Task: estimate the r²SCAN+rVV10 shifted to the HSE06 gap result for monoclinic tin hexaselenohypodiphosphate (Pc).
Answer: calculated absorption edge offset above Eg 0.21 eV, threshold energy for direct absorption of 10 per micrometer 2.59 eV, direct-transition absorption coefficient α(589 nm) 0.00 per μm and η_max of an ideal 0.5 μm thick solar cell (direct transitions only) 16.4 %

Task: estimate the r²SCAN+rVV10 shifted to the HSE06 gap result for orthorhombic KHo2CuSe4 (Cmcm) (remark: 4f levels left out).
Answer: calculated absorption edge offset above Eg 0.50 eV, threshold energy for direct absorption of 10 per micrometer 3.45 eV, direct-transition absorption coefficient α(589 nm) 0.39 per μm and η_max of an ideal 0.5 μm thick solar cell (direct transitions only) 12.3 %

Q: What does r²SCAN shifted to the HSE06 gap + spin-orbit coupling give for monoclinic Bi4HgSeS6 (C2/m)?
A: The calculated absorption edge offset above Eg is 0.15 eV, the threshold energy for direct absorption of 10 per micrometer is 1.73 eV, the direct-transition absorption coefficient α(589 nm) is 31 per μm and the η_max of an ideal 0.5 μm thick solar cell (direct transitions only) is 24.8 %.

Task: estimate the r²SCAN+U shifted to the HSE06 gap result for monoclinic CuHgMn2O6 (C2/m).
Answer: calculated absorption edge offset above Eg 0.82 eV, threshold energy for direct absorption of 10 per micrometer 3.65 eV, direct-transition absorption coefficient α(589 nm) 0.00 per μm and η_max of an ideal 0.5 μm thick solar cell (direct transitions only) 4.4 %